formula & space group & functional & result \\
\hline
Hg$_3$SSe$_2$ & Imm2 & DFT-LDA & unit cell volume 323.6 Å³; number of formula units Z 2 \\
CaScPO & Pmma & r2SCANh & unit cell volume (8 atoms) 158.1 Å³ \\